First-principles data

At the r2SCAN with HSE06 band edges level, Cr on Sn's site in BeZnSn2As4 (I-4) (site 2d at 0 0.5 0.75, in the growth that favours it most) shows a formation energy with Fermi level in mid gap of 1.16 eV.